Formula & Symmetry & Method & Result \\
\hline
PaU$_4$O$_{10}$ & I4/m & r2SCAN+U & average volume of protactinium atoms by Bader partitioning 15.2 Å^3; average volume of uranium atoms by Bader partitioning 16.5 Å^3; average volume of oxygen atoms by Bader partitioning 12.5 Å^3 \\
BiCrSe$_2$ & P2$_1$/m & r2SCAN+rVV10 & average volume of bismuth atoms by Bader partitioning 33.1 Å^3; average volume of chromium atoms by Bader partitioning 10.3 Å^3; average volume of selenium atoms by Bader partitioning 26.8 Å^3 \\
Y$_6$SiP$_2$S$_3$ & C2/m & DFT-r2SCAN & average volume of yttrium atoms by Bader partitioning 15.3 Å^3; average volume of silicon atoms by Bader partitioning 32.2 Å^3; average volume of phosphorus atoms by Bader partitioning 30.2 Å^3; average volume of sulfur atoms by Bader partitioning 28.5 Å^3 \\
La$_6$CO$_2$N$_3$ & C2/m & DFT-r2SCAN & average volume of lanthanum atoms by Bader partitioning 20.4 Å^3; average volume of carbon atoms by Bader partitioning 19.4 Å^3; average volume of oxygen atoms by Bader partitioning 15.0 Å^3; average volume of nitrogen atoms by Bader partitioning 16.7 Å^3 \\
Mg6Pd2Ga & Immm & DFT-r2SCAN & average volume of magnesium atoms by Bader partitioning 8.3 Å^3; average volume of palladium atoms by Bader partitioning 40.4 Å^3; average volume of gallium atoms by Bader partitioning 43.1 Å^3 \\
SrCa$_2$PdO$_5$ & Immm & DFT-r2SCAN & average volume of strontium atoms by Bader partitioning 17.6 Å^3; average volume of calcium atoms by Bader partitioning 11.7 Å^3; average volume of palladium atoms by Bader partitioning 10.1 Å^3; average volume of oxygen atoms by Bader partitioning 13.9 Å^3 \\
Ni3Sn-type Mg$_3$Cd & - & DFT-r2SCAN & average volume of magnesium atoms by Bader partitioning 10.0 Å^3; average volume of cadmium atoms by Bader partitioning 55.3 Å^3 \\
Ca8SnBi5 & I-4 & r2SCAN+rVV10 & average volume of calcium atoms by Bader partitioning 15.9 Å^3; average volume of tin atoms by Bader partitioning 51.6 Å^3; average volume of bismuth atoms by Bader partitioning 52.8 Å^3 \\